First-principles data

Sr6Pt2In (space group Immm); r2SCAN meta-GGA; number of interstitial electrons per formula unit: 0.46
La12Ru6In (space group Im-3); r2SCAN meta-GGA; number of interstitial electrons per formula unit: 0.52
Hf4Pd (space group I4/mmm); r2SCAN meta-GGA; number of interstitial electrons per formula unit: 0.37
Y3Zr (space group P-6m2); r2SCAN meta-GGA; number of interstitial electrons per formula unit: 0.05
Sc9S2 (space group Cmc21); r2SCAN meta-GGA; number of interstitial electrons per formula unit: 0.39
Ba2NiIr (space group R3m); r2SCAN+rVV10; number of interstitial electrons per formula unit: 0.03
Ba7Sr2Ag2 (space group Cm); r2SCAN meta-GGA; number of interstitial electrons per formula unit: 0.06
Y14ScMg (space group Amm2); r2SCAN meta-GGA; number of interstitial electrons per formula unit: 0.22